{"compound": "LaFeNiSi2", "space_group": "I-4m2", "method": "DFT-r2SCAN", "volume per atom [Å3/atom]": 17}
{"compound": "Ag2CuAl", "space_group": "Pmmm", "method": "DFT-HSE06", "lowest q = 0 optical phonon frequency ν_opt (minus sign if imaginary) [cm^-1]": 80.07}